Simulation summary

[r2SCAN+D4] 1T-zirconium(IV) telluride in P-3m1, #164: volume of the unit cell = 94.62 Å³, number of atoms in the cell = 3
[r²SCAN] In2CdGeO6 in P-6m2, #187: volume of the unit cell = 131.4 Å³, number of atoms in the cell = 10
[GGA-PBEsol] LiNaSe2 in P6_3/mmc, #194: volume of the unit cell = 172.5 Å³, number of atoms in the cell = 8
[r²SCAN] SnSi5Ge6 in Pm: volume of the unit cell (12 atoms) = 269.0 Å³, volume per atom = 22.41 Å³
[r²SCAN] HfCu2Cs2Se4 in C2, #5: volume of the unit cell = 1043 Å³, number of atoms in the cell = 36, volume per atom = 28.98 Å³
[r²SCAN] W2CaO7 in Cmc2_1, #36: volume of the unit cell = 528.4 Å³, number of atoms in the cell = 40
[rSCAN] BaCaS2 in R-3m, #166: volume of the unit cell (hexagonal axes) = 335.6 Å³, number of formula units Z = 3
[EAM (force field)] CuAl in Pm-3m, #221: volume of the unit cell (Z = 1) = 27.99 Å³, volume per atom = 13.99 Å³
[GGA-PBEsol] HfZr3N4 in Pm-3m: volume of the unit cell (8 atoms) = 93.50 Å³
[PET-MAD-S 1.6+D3(BJ) (machine-learned potential)] BiPSeTe2 in R3m, #160: volume of the unit cell (hexagonal axes) = 422.1 Å³, number of atoms in the cell = 15
[PET-MAD-S 1.6 (machine-learned potential)] Ga3InAs2Sb2 in P3m1, #156: volume of the unit cell = 218.3 Å³, number of formula units Z = 1
[MACE-MPA-0 (machine-learned potential)] Bi2Fe3Cr3 in P-6m2, #187: volume of the unit cell = 131.2 Å³, number of atoms in the cell = 8, volume per atom = 16.39 Å³